Calculated properties

Formula, Symmetry, System, Functional, Result, experimental value
Na₂Ag₂HgCl₆, No. 12, -, r²SCAN+rVV10, computed minimum vertical gap between the valence and conduction bands 2.13 eV; computed band gap including spin-orbit coupling 1.94 eV, -
Cd4TeS3, R3m, electrons, HSE06 + spin-orbit coupling, Seebeck coefficient S at T = 600 K and doping concentration 1e+18 cm⁻³ -297 μV/K; Seebeck coefficient S at T = 600 K and doping concentration 1e+19 cm⁻³ -162 μV/K; Seebeck coefficient S at T = 600 K and doping concentration 1e+20 cm⁻³ -52 μV/K, -
CaZnGe, No. 194, -, HSE06 + spin-orbit coupling, intrinsic electrical conductivity divided by the relaxation time at 300 K 12 ×10¹⁸ per Ω m s; intrinsic electrical conductivity divided by the relaxation time at 600 K 18 ×10¹⁸ per Ω m s; intrinsic electrical conductivity divided by the relaxation time at 900 K 25 ×10¹⁸ per Ω m s, -
TbRhGe, No. 62, -, r2SCAN meta-GGA, Tb 5d partial density of states at the Fermi level per eV per Tb atom 0.43; Rh 4d partial density of states at the Fermi level per eV per Rh atom 0.40; Ge 4s partial density of states at the Fermi level per eV per Ge atom 0.026; Ge 4p partial density of states at the Fermi level per eV per Ge atom 0.32, -
MgF₂(110) (P4₂/mnm) deposited on FeSi(100) (P2₁3), -, -, r²SCAN+rVV10, interfacial work of separation 0.611 J/m²; minimum interfacial distance 2.04 Å; interface dipole -0.480 eV, -
zinc-blende InP, No. 216, "tin substituting for phosphorus (Sn_{P}), in the growth environment that most promotes this defect", r²SCAN+rVV10 with HSE06 band edges, ΔEf(q = +1) with the Fermi energy at the VBM 1.13 eV; ΔEf(q = 0) with the Fermi energy at the VBM 1.41 eV; ΔEf(q = -1) with the Fermi energy at the VBM 2.09 eV, -
Sr₅MnFe₄O₁₀, No. 69, -, r²SCAN+U, enthalpy of formation -2.34 eV atom⁻¹, -
RbTeF5, Pnma, -, r2SCAN meta-GGA, effective mass of electrons along the crystallographic a axis 1.1 m_0; effective mass of electrons along the crystallographic b axis 1.2 m_0; me*[001] 3.1 m_0, -
C₂₈H₂₈N₂Ni₂O₁₄, No. 2, -, r²SCAN+rVV10, energy above the ground-state hull 176 meV atom⁻¹; E_coh 5.05 eV atom⁻¹; ρ 1.83 g/cm³, -
LaNi₂(111) (Fd3̄m) deposited on Ti(0001) (P6₃/mmc), -, -, r²SCAN+rVV10, interfacial work of separation 3.04 J/m²; minimum interfacial distance 2.63 Å; contact potential difference Φ(LaNi₂) − Φ(Ti) -1.28 eV, -
Ba₂NdBiO₆, No. 12, CB electrons, r²SCAN + spin-orbit coupling, peak relaxation-time-normalized power factor at 300 K with S at least 100 μV K⁻¹ in absolute value 3.3 ×10¹⁰ W/(m K² s); peak relaxation-time-normalized power factor at 600 K with S at least 100 μV K⁻¹ in absolute value 20 ×10¹⁰ W/(m K² s), -
AgTiWO₆, No. 15, -, r2SCAN meta-GGA, principal EFG component Vzz at the W site 16.4 ×10²¹ V/m²; η of the EFG at W 0.90, -
GeSbSe₃, No. 148, -, r²SCAN+D3(BJ), wavenumber of the lowest-lying optical phonon at the Brillouin zone centre (negative if imaginary) 32.66 cm-1, -
NaAlSi, No. 129, CB electrons, HSE06 + spin-orbit coupling, Seebeck coefficient S at T = 900 K and doping concentration 1e+18 cm⁻³ 57 μV/K; Seebeck coefficient S at T = 900 K and doping concentration 1e+19 cm⁻³ 56 μV/K; Seebeck coefficient S at T = 900 K and doping concentration 1e+20 cm⁻³ 46 μV/K; Seebeck coefficient S at T = 900 K and doping concentration 1e+21 cm⁻³ -60 μV/K, -
Cs4VPo4, P42/nmc, -, r²SCAN+rVV10, cell volume per atom 51.2 Å³ per atom, -
Ti₄SbPN₂, No. 187, -, r2SCAN meta-GGA, cell volume per atom 13.3 Å³ per atom, -
K₂SnGeCl₆, No. 146, -, r²SCAN+rVV10, energy above the ground-state hull 56 meV atom⁻¹; E_coh 3.28 eV atom⁻¹; ρ 2.56 g/cm³; formation enthalpy with spin-orbit coupling -1.556 eV atom⁻¹, -
Cu₆TaVTe₈, No. 115, -, DFT (PBEsol), unit-cell edge length a 8.243 Å; c-axis lattice parameter 5.827 Å, -
TaAgCu₂, No. 225, -, vdW-DF, enthalpy of formation 0.27 eV atom⁻¹, -
VSiF6, R-3, "neutral V vacancy, V-rich", r²SCAN+U, total magnetic moment change ΔM -5 μ_B, -
Sc8Sb, I4/mmm, -, r2SCAN meta-GGA, Fermi-level density of states g(EF) in the presence of SOC 1.13 per eV per atom, -
Ag₃Au₃Ga₂, No. 63, -, r2SCAN meta-GGA, "L* (CIELAB colour) 91; a* coordinate in CIELAB color space -1; b* (CIELAB color) 11; CIE 1976 a,b chroma 11", -
δ-TaN, Fm-3m, "double counting: following, bands: r2scan, kelvin: 600", "r²SCAN+DMFT at 600 K, paramagnetic", DMFT bandgap Eg in the PM phase 0.0 eV; DMFT mass enhancement 1.07; instantaneous on-site magnetic moment m_inst (DMFT) 1.547 μ_B, "TaN (NaCl type, Fm-3m): band gap 0 eV (a metal, no gap)"
Fr2GeTe3O12, R-3m, -, r2SCAN meta-GGA, enthalpy of formation -1.40 eV atom⁻¹, -